Computed values

Crystal & Symmetry & System & Functional & Remark & Result \\
\hline
Sr$_{3}$MgGa$_{2}$ intermetallic & P4/mmm & - & r2SCAN & - & C$_{11}$ 44.6 GPa; C$_{12}$ 19.7 GPa; C$_{13}$ 21.3 GPa; C$_{33}$ 38.6 GPa; C$_{44}$ 29.1 GPa; C$_{66}$ 25.0 GPa \\
C1 Si5 & R32 & -0.5% biaxial strain in the (0001) plane & N12 & - & mean atomic volume 15 Å³ per atom \\
rubidium bismuth copper bromide (RbBiCuBr$_{6}$) & P1 & - & r2SCAN+U+rVV10 & - & E$_{hull}$ 56 meV/atom; crystallographic density D$_{x}$ 4.46 g/cm^3; ΔE$_{f}$ with SOC -0.884 eV/atom \\
Zn2SbN3 & Cc & - & r2SCAN & - & clamped-ion permittivity ε$_{∞}$ computed with the r2SCAN functional 8.12 \\
ordered GeSe$_{0.8}$S$_{0.2}$ & C2/m & conduction electrons & HSE06 with spin–orbit coupling & - & Seebeck coefficient at 300 K and a carrier concentration of 1e+18 cm⁻³ -322 μV/K; Seebeck coefficient at 300 K and a carrier concentration of 1e+19 cm⁻³ -191 μV/K; Seebeck coefficient at 300 K and a carrier concentration of 1e+20 cm⁻³ -85 μV/K; Seebeck coefficient at 300 K and a carrier concentration of 1e+21 cm⁻³ -33 μV/K \\
NaLi3(NH2)4 & I-4 & - & r2SCAN & signs depend on the cell's orientation & Pockels tensor component r$_{41}$ (electronic part) -0.11 pm/V; Pockels tensor component r$_{51}$ (electronic part) -0.06 pm/V; Pockels tensor component r$_{13}$ (electronic part) -0.06 pm/V; Pockels tensor component r$_{63}$ (electronic part) -0.11 pm/V \\
Ca3Rh2H & C2/c & - & r2SCAN & - & main component V$_{zz}$ of the EFG tensor at Rh -13.2 ×10²¹ V/m²; η of the EFG at Rh 0.30; main component V$_{zz}$ of the EFG tensor at H 1.01 ×10²¹ V/m²; η of the EFG at H 0.19; H quadrupolar coupling magnitude 0.070 MHz; maximum hydrogen nuclear quadrupole resonance (NQR) frequency 0.055 MHz \\
K$_{2}$C$_{3}$O$_{3}$N$_{3}$H & Cmcm & - & r2SCAN & - & compression modulus 34 GPa \\
RbTlPuCl6 & P-31c & - & r2SCAN+rVV10 & - & valence band effective density of states N$_{v}$ at 300 K 4.2e+20 per cm³; VB1–VB2 splitting in the spin channel of the VBM 0.00 eV; splitting between the highest spin-up and highest spin-down valence states 0.18 eV \\
F-43m GaP(110) on Pnma SrH2(100) & - & - & r2SCAN+rVV10 & - & work per unit area to separate the interface into two free surfaces 1.23 J/m²; minimum atom–atom distance between film and substrate 1.62 Å; interface dipole 1.67 eV \\
mercury technetium bromide (Hg$_{2}$TcBr$_{8}$) & C2/m & - & r2SCAN+rVV10 & - & effective mass of holes in a direction inclined at 3° to [101] 1.2 m_e; hole mass along the b-axis 9.1 m_e; m$_{h}$ at 26° to the (001) plane normal 15 m_e \\
strontium palladium bismuth antimonide (Sr$_{2}$Pd$_{4}$BiSb$_{3}$) & P$\bar{4}$m2 & - & r2SCAN & - & computed band gap 0.0 eV \\
C5 I1 Y3 & C2/m & - & rev-vdW-DF2 & - & crystallographic density D$_{x}$ 4.87 g/cm^3; energy relative to competing phases 40 meV/atom; total density of states (TDOS) at E$_{F}$ 0.26 per eV per atom \\
chromium iron telluride (CrFe$_{3}$Te$_{4}$) & P$\bar{4}$3m & - & OFR2 & doubtful & formation energy 0.1 eV/atom \\
HfV$_{5}$ intermetallic & Cmmm & - & PBEsol & - & crystallographic density D$_{x}$ 8.362 g/cm^3; avg. NN distance r$_{NN}$ 2.505 Å; length of lattice vector a 4.436 Å; b lattice parameter 12.72 Å; unit-cell parameter c 3.049 Å; ⟨d⟩ from the Hf site to its 14 NNs 2.881 Å \\
C22H16AgN2O8S8 & P-1 & - & r2SCAN+rVV10 & - & colour parameter L* 41; CIE a* -8; b* -6; C* (CIELAB color) 10 \\
Ni$_{2}$PdCu intermetallic & P4/mmm & - & r2SCAN & - & average Bader volume of Ni 11.0 Å^3; average Bader volume of Pd 15.0 Å^3; average Bader volume of Cu 10.7 Å^3 \\
magnesium nickel fluoride (MgNi$_{3}$F$_{8}$) & R$\bar{3}$m & at 300 K & r2SCAN+U+rVV10 & - & 100 × F$_{cubic}$/F$_{harmonic}$ at classical thermal displacements 21; Γ$_{4ph}$ as a percentage of Γ$_{total}$ for heat-carrying phonons 9; 100 × κ$_{C}$/(κ$_{P}$ + κ$_{C}$) 4 \\
Po1 Te1 & P3$_{2}$21 & - & r2SCAN+rVV10 & - & G 17 GPa; Young's modulus (Y) 43 GPa \\
Br1 La1 O1 & P4/nmm & valence-band holes & HSE06 with spin–orbit coupling & - & Seebeck coefficient at 300 K and a carrier concentration of 1e+18 cm⁻³ 567 μV/K; Seebeck coefficient at 300 K and a carrier concentration of 1e+19 cm⁻³ 374 μV/K; Seebeck coefficient at 300 K and a carrier concentration of 1e+20 cm⁻³ 210 μV/K; Seebeck coefficient at 300 K and a carrier concentration of 1e+21 cm⁻³ 89 μV/K \\
magnesium manganese titanium sulfide (Mg$_{2}$MnTi$_{2}$S$_{6}$) & C2/m & - & r2SCAN & metallic, and in good metals electrons carry most of the heat & ratio of bulk modulus to shear modulus 1.62; longitudinal elastic wave velocity (v$_{l}$) 6.38 km s⁻¹; transverse sound velocity 3.71 km s⁻¹; average acoustic velocity 4.12 km s⁻¹; Debye temperature 467 K; κ$_{min}$ 1.1 W m-1 K-1 \\
S2 Si1 Te1 Y4 & P2/m & - & r2SCAN & - & plasma energy 3.66 eV; v$_{F}$,rms 6.30 ×10⁵ m/s; product of electrical resistivity ρ and carrier mean free path λ 24.2 ×10⁻¹⁶ Ω m²; minimum plasma frequency 2.90 eV; maximum plasma frequency 4.24 eV; ρ × λ (best axis) 19.1 ×10⁻¹⁶ Ω m² \\
YPtPdIn intermetallic & P6$_{3}$mc & point defect Ti$_{\mathrm{Y}}$, 1 in 8 & r2SCAN & - & length of lattice vector a 4.543 Å; unit-cell parameter c 8.882 Å; average of the 8 shortest interatomic distances from the doping site 2.898 Å; per-atom volume change ΔV/V$_{0}$ -1.647 % \\
galena (PbS) & Fm$\bar{3}$m & point defect Mo$_{\mathrm{Pb}}$, 1 in 16 & PBEsol & doubtful: the moment doesn't fit the electron count, so bands are partly filled on this k-mesh & net spin magnetisation per cell 3.366 Bohr magnetons; largest local spin magnetic moment μ$_{spin}$ 1.849 Bohr magnetons \\
C$_{7}$H$_{5}$NdO$_{7}$S & P$\bar{1}$ & - & r2SCAN+rVV10 & - & ratio of bulk modulus to shear modulus 2.68; longitudinal elastic wave velocity (v$_{l}$) 5.02 km s⁻¹; transverse sound velocity 2.51 km s⁻¹; average acoustic velocity 2.81 km s⁻¹; Debye temperature 380 K; κ$_{min}$ 1.2 W m-1 K-1 \\
hafnium tantalum titanium nitride (Hf$_{3}$Ta$_{2}$TiN$_{6}$) & P3m1 & - & HSE06 & - & electronic density of states near the Fermi level (within about 0.4 eV) 0.184 states/eV per atom \\
Ba3P2Se8 & P21/c & F on Se's site, site 4e at 0.12 0.55 0.15 & DD-RSH-CAM & - & (+/-) charge transition level above the VBM 1.68 eV; (+/-) charge transition level below the CBM 0.77 eV \\
Gd2W3O12 & C2/c & temperature: 300 & Boltzmann equation in r2SCAN & without scattering by spins & κ$_{l}$,avg at T = 300 K (r²SCAN) 1.92 W m-1 K-1; κ$_{lat}$ along the lowest-conductivity axis (T = 300 K, BTE, r²SCAN) 1.79 W m-1 K-1; ratio of maximum to minimum directional lattice thermal conductivity at 300 K from the Boltzmann transport equation with the r2SCAN functional 1.15 \\
potassium zinc arsenide (KZnAs) & P6$_{3}$/mmc & temperature: 300 & r2SCAN & - & κ$_{L}$,c(300 K) from DFT (r2SCAN) + phonon BTE 1.46 W m-1 K-1 \\
TaN(10$\bar{1}$1) [P$\bar{6}$m2] on an orthorhombic PtSi(101) substrate & - & - & r2SCAN+rVV10 & - & work per unit area to separate the interface into two free surfaces 3.81 J/m²; minimum atom–atom distance between film and substrate 2.57 Å; interfacial contact potential -0.70 eV \\
H2 O7 Ti3 & C2/m & conduction electrons & r2SCAN with spin–orbit coupling & - & Seebeck coefficient at 300 K and a carrier concentration of 1e+18 cm⁻³ -693 μV/K; Seebeck coefficient at 300 K and a carrier concentration of 1e+19 cm⁻³ -494 μV/K; Seebeck coefficient at 300 K and a carrier concentration of 1e+20 cm⁻³ -295 μV/K; Seebeck coefficient at 300 K and a carrier concentration of 1e+21 cm⁻³ -95 μV/K \\
iron arsenide (FeAs$_{4}$) & C2/m & (0 1 0) facet, 11.2 Å film & HSE06 & doubtful: it includes the strain energy of another functional's geometry & specific surface energy 0.6 J/m² \\